{"formula": "vanadium ditelluride", "sg": "P-3m1", "case": "constrained to the SnTe2 lattice", "xc": "rVV10", "lowest zone-centre optic mode frequency (negative when imaginary) [cm^-1]": 60.13}